r2SCAN meta-GGA run on Y3PSe2 (Immm) finished: unscreened Drude plasma energy = 4.78 eV, lowest unscreened intraband plasma energy over electric-field directions = 3.56 eV, lowest bulk plasmon energy = 2.08 eV, photon-energy span of the clear window above the plasmon = 0.41 eV, localised surface plasmon Q factor (−ε_1/ε_2) for 633 nm light = 0.45, solar-weighted absorptance of an optically thick sample = 49 %
r2SCAN meta-GGA run on TaNbCr4 (F-43m) finished: unscreened Drude plasma energy = 4.11 eV, lowest bulk plasmon energy = 10.47 eV, solar-weighted absorptance of an optically thick sample = 38 %, light transmittance τ_v of a 10 nm layer = 8 %, average interband ε₂ between 800 and 2500 nm = 33
r2SCAN meta-GGA run on thallium metal (Im-3m) finished: unscreened Drude plasma energy = 8.37 eV, lowest bulk plasmon energy = 9.86 eV, localised surface plasmon Q factor (−ε_1/ε_2) for 633 nm light = 0.90, solar-weighted absorptance of an optically thick sample = 20 %, light transmittance τ_v of a 10 nm layer = 21 %, average interband ε₂ between 800 and 2500 nm = 20
r2SCAN meta-GGA run on YZr2As3 (Immm) finished: unscreened Drude plasma energy = 4.86 eV, lowest unscreened intraband plasma energy over electric-field directions = 4.35 eV, lowest bulk plasmon energy = 17.70 eV, solar-weighted absorptance of an optically thick sample = 52 %, light transmittance τ_v of a 10 nm layer = 43 %, hyperbolic spectral bandwidth Δ(ħω) = 0.00 eV
r2SCAN meta-GGA run on Ba2PdZn4Ge3 (P-4m2) finished: unscreened Drude plasma energy = 3.48 eV, lowest unscreened intraband plasma energy over electric-field directions = 1.69 eV, lowest bulk plasmon energy = 11.93 eV, solar-weighted absorptance of an optically thick sample = 47 %, light transmittance τ_v of a 10 nm layer = 20 %, hyperbolic spectral bandwidth Δ(ħω) = 0.05 eV
r2SCAN meta-GGA run on NiPdCuAl (F-43m) finished: unscreened Drude plasma energy = 6.66 eV, lowest bulk plasmon energy = 16.25 eV, localised surface plasmon Q factor (−ε_1/ε_2) for 633 nm light = 0.31, solar-weighted absorptance of an optically thick sample = 34 %, light transmittance τ_v of a 10 nm layer = 30 %, average interband ε₂ between 800 and 2500 nm = 18
r2SCAN meta-GGA run on Co2RhTe6 (C2/m) finished: unscreened Drude plasma energy = 2.26 eV, lowest unscreened intraband plasma energy over electric-field directions = 1.03 eV, lowest bulk plasmon energy = 18.73 eV, solar-weighted absorptance of an optically thick sample = 47 %, light transmittance τ_v of a 10 nm layer = 19 %, hyperbolic spectral bandwidth Δ(ħω) = 0.01 eV
r2SCAN meta-GGA run on BaRu4As12 (Im-3) finished: unscreened Drude plasma energy = 1.59 eV, lowest bulk plasmon energy = 18.71 eV, solar-weighted absorptance of an optically thick sample = 57 %, light transmittance τ_v of a 10 nm layer = 26 %, average interband ε₂ between 800 and 2500 nm = 15
r2SCAN meta-GGA run on Y3ZnIn3Ge2 (P-62m) finished: unscreened Drude plasma energy = 2.69 eV, lowest bulk plasmon energy = 13.63 eV, solar-weighted absorptance of an optically thick sample = 41 %, light transmittance τ_v of a 10 nm layer = 17 %, hyperbolic spectral bandwidth Δ(ħω) = 0.00 eV, average interband ε₂ between 800 and 2500 nm = 38
r2SCAN meta-GGA run on HfTiSn (P-62m) finished: unscreened Drude plasma energy = 2.54 eV, lowest unscreened intraband plasma energy over electric-field directions = 1.58 eV, lowest bulk plasmon energy = 16.63 eV, localised surface plasmon Q factor (−ε_1/ε_2) for 633 nm light = 0.30, solar-weighted absorptance of an optically thick sample = 46 %, light transmittance τ_v of a 10 nm layer = 35 %
r2SCAN meta-GGA run on Ti2RuIr (P4/mmm) finished: unscreened Drude plasma energy = 4.98 eV, lowest unscreened intraband plasma energy over electric-field directions = 4.35 eV, lowest bulk plasmon energy = 11.32 eV, solar-weighted absorptance of an optically thick sample = 44 %, light transmittance τ_v of a 10 nm layer = 14 %, hyperbolic spectral bandwidth Δ(ħω) = 0.00 eV
r2SCAN meta-GGA run on MgPtZn4 (F-43m) finished: unscreened Drude plasma energy = 2.16 eV, lowest bulk plasmon energy = 13.74 eV, interband transition threshold = 0.79 eV, solar-weighted absorptance of an optically thick sample = 43 %, light transmittance τ_v of a 10 nm layer = 11 %, average interband ε₂ between 800 and 2500 nm = 9.6
r2SCAN meta-GGA run on MoSi2-type Au2Al (I4/mmm) finished: unscreened Drude plasma energy = 7.57 eV, lowest unscreened intraband plasma energy over electric-field directions = 6.52 eV, lowest bulk plasmon energy = 15.25 eV, localised surface plasmon Q factor (−ε_1/ε_2) for 633 nm light = 0.36, solar-weighted absorptance of an optically thick sample = 32 %, light transmittance τ_v of a 10 nm layer = 23 %
r2SCAN meta-GGA run on La2Au4Al3Si (P-4m2) finished: unscreened Drude plasma energy = 4.78 eV, lowest unscreened intraband plasma energy over electric-field directions = 3.36 eV, lowest bulk plasmon energy = 12.78 eV, solar-weighted absorptance of an optically thick sample = 41 %, light transmittance τ_v of a 10 nm layer = 25 %, hyperbolic spectral bandwidth Δ(ħω) = 0.00 eV
r²SCAN+rVV10 run on Ca2RhBi2 (C2/m) finished: unscreened Drude plasma energy = 2.88 eV, lowest unscreened intraband plasma energy over electric-field directions = 2.46 eV, lowest bulk plasmon energy = 12.63 eV, solar-weighted absorptance of an optically thick sample = 54 %, light transmittance τ_v of a 10 nm layer = 38 %, hyperbolic spectral bandwidth Δ(ħω) = 0.00 eV
r2SCAN meta-GGA run on Sr2Au15Sn2 (R-3m) finished: unscreened Drude plasma energy = 4.20 eV, lowest unscreened intraband plasma energy over electric-field directions = 3.57 eV, localised surface plasmon Q factor (−ε_1/ε_2) for 633 nm light = 0.72, solar-weighted absorptance of an optically thick sample = 32 %, light transmittance τ_v of a 10 nm layer = 34 %, hyperbolic spectral bandwidth Δ(ħω) = 0.00 eV
r2SCAN meta-GGA run on HfMoGa (Imma) finished: unscreened Drude plasma energy = 4.31 eV, lowest unscreened intraband plasma energy over electric-field directions = 4.24 eV, lowest bulk plasmon energy = 18.50 eV, localised surface plasmon Q factor (−ε_1/ε_2) for 633 nm light = 0.00, solar-weighted absorptance of an optically thick sample = 41 %, light transmittance τ_v of a 10 nm layer = 19 %
r2SCAN meta-GGA run on LaAuGa3 (Cmcm) finished: unscreened Drude plasma energy = 5.23 eV, lowest unscreened intraband plasma energy over electric-field directions = 4.64 eV, lowest bulk plasmon energy = 13.03 eV, localised surface plasmon Q factor (−ε_1/ε_2) for 633 nm light = 0.10, solar-weighted absorptance of an optically thick sample = 39 %, light transmittance τ_v of a 10 nm layer = 21 %
r2SCAN meta-GGA run on CaPd3Si2 (P6/mmm) finished: unscreened Drude plasma energy = 5.33 eV, lowest unscreened intraband plasma energy over electric-field directions = 4.00 eV, lowest bulk plasmon energy = 17.29 eV, localised surface plasmon Q factor (−ε_1/ε_2) for 633 nm light = 0.61, solar-weighted absorptance of an optically thick sample = 40 %, light transmittance τ_v of a 10 nm layer = 42 %
r2SCAN meta-GGA run on Ba2Ca2Zn (I4/mmm) finished: unscreened Drude plasma energy = 2.90 eV, lowest unscreened intraband plasma energy over electric-field directions = 1.99 eV, lowest bulk plasmon energy = 7.81 eV, localised surface plasmon Q factor (−ε_1/ε_2) for 633 nm light = 1.1, solar-weighted absorptance of an optically thick sample = 38 %, light transmittance τ_v of a 10 nm layer = 55 %
r2SCAN meta-GGA run on Sr2Pd4GaAs3 (P-4m2) finished: unscreened Drude plasma energy = 4.30 eV, lowest unscreened intraband plasma energy over electric-field directions = 3.27 eV, lowest bulk plasmon energy = 13.18 eV, localised surface plasmon Q factor (−ε_1/ε_2) for 633 nm light = 0.70, solar-weighted absorptance of an optically thick sample = 39 %, light transmittance τ_v of a 10 nm layer = 48 %
r2SCAN meta-GGA run on Nb12WSn3 (Pmmm) finished: unscreened Drude plasma energy = 2.72 eV, lowest unscreened intraband plasma energy over electric-field directions = 2.55 eV, lowest bulk plasmon energy = 19.97 eV, localised surface plasmon Q factor (−ε_1/ε_2) for 633 nm light = 0.18, solar-weighted absorptance of an optically thick sample = 36 %, light transmittance τ_v of a 10 nm layer = 18 %
r2SCAN meta-GGA run on Y6As3P2Te (C2/m) finished: unscreened Drude plasma energy = 3.23 eV, lowest unscreened intraband plasma energy over electric-field directions = 3.07 eV, lowest bulk plasmon energy = 0.96 eV, photon-energy span of the clear window above the plasmon = 0.46 eV, solar-weighted absorptance of an optically thick sample = 65 %, light transmittance τ_v of a 10 nm layer = 42 %
r2SCAN meta-GGA run on Ca2Au3Ga2 (Cmcm) finished: unscreened Drude plasma energy = 3.94 eV, lowest unscreened intraband plasma energy over electric-field directions = 3.51 eV, lowest bulk plasmon energy = 11.96 eV, localised surface plasmon Q factor (−ε_1/ε_2) for 633 nm light = 0.61, solar-weighted absorptance of an optically thick sample = 36 %, light transmittance τ_v of a 10 nm layer = 34 %
r2SCAN meta-GGA run on Mg4Ag3Sn (R-3m) finished: unscreened Drude plasma energy = 6.66 eV, lowest bulk plasmon energy = 10.66 eV, localised surface plasmon Q factor (−ε_1/ε_2) for 633 nm light = 0.93, solar-weighted absorptance of an optically thick sample = 23 %, light transmittance τ_v of a 10 nm layer = 17 %, hyperbolic spectral bandwidth Δ(ħω) = 0.00 eV
r2SCAN meta-GGA run on La2Pt2Cu (Immm) finished: unscreened Drude plasma energy = 3.78 eV, lowest unscreened intraband plasma energy over electric-field directions = 3.27 eV, lowest bulk plasmon energy = 11.83 eV, solar-weighted absorptance of an optically thick sample = 46 %, light transmittance τ_v of a 10 nm layer = 30 %, hyperbolic spectral bandwidth Δ(ħω) = 0.00 eV
r2SCAN meta-GGA run on V2RhPt (P4/mmm) finished: unscreened Drude plasma energy = 5.64 eV, lowest unscreened intraband plasma energy over electric-field directions = 5.14 eV, lowest bulk plasmon energy = 12.06 eV, localised surface plasmon Q factor (−ε_1/ε_2) for 633 nm light = 0.02, solar-weighted absorptance of an optically thick sample = 36 %, light transmittance τ_v of a 10 nm layer = 10 %
r2SCAN meta-GGA run on La2Pd8Sb (Amm2) finished: unscreened Drude plasma energy = 3.00 eV, lowest unscreened intraband plasma energy over electric-field directions = 2.23 eV, localised surface plasmon Q factor (−ε_1/ε_2) for 633 nm light = 0.12, solar-weighted absorptance of an optically thick sample = 42 %, light transmittance τ_v of a 10 nm layer = 23 %, hyperbolic spectral bandwidth Δ(ħω) = 0.00 eV
r2SCAN meta-GGA run on La2Pd6AsP (Pmmn) finished: unscreened Drude plasma energy = 3.17 eV, lowest unscreened intraband plasma energy over electric-field directions = 3.08 eV, lowest bulk plasmon energy = 11.17 eV, localised surface plasmon Q factor (−ε_1/ε_2) for 633 nm light = 0.02, solar-weighted absorptance of an optically thick sample = 47 %, light transmittance τ_v of a 10 nm layer = 32 %
r2SCAN meta-GGA run on Ti2Ni5Cu (I4/mmm) finished: unscreened Drude plasma energy = 2.64 eV, lowest bulk plasmon energy = 13.11 eV, solar-weighted absorptance of an optically thick sample = 39 %, light transmittance τ_v of a 10 nm layer = 9 %, hyperbolic spectral bandwidth Δ(ħω) = 0.00 eV, average interband ε₂ between 800 and 2500 nm = 23
r2SCAN meta-GGA run on hcp Cu (P63/mmc) finished: unscreened Drude plasma energy = 8.96 eV, lowest unscreened intraband plasma energy over electric-field directions = 8.88 eV, lowest bulk plasmon energy = 12.68 eV, interband transition threshold = 1.16 eV, localised surface plasmon Q factor (−ε_1/ε_2) for 633 nm light = 0.84, solar-weighted absorptance of an optically thick sample = 22 %; vs observed: Cu (phase not stated): plasma energy = 8.8 eV (Drude model parameter)
r2SCAN meta-GGA run on Pd2As (Amm2) finished: unscreened Drude plasma energy = 5.17 eV, lowest unscreened intraband plasma energy over electric-field directions = 4.34 eV, lowest bulk plasmon energy = 16.76 eV, localised surface plasmon Q factor (−ε_1/ε_2) for 633 nm light = 0.34, solar-weighted absorptance of an optically thick sample = 41 %, light transmittance τ_v of a 10 nm layer = 29 %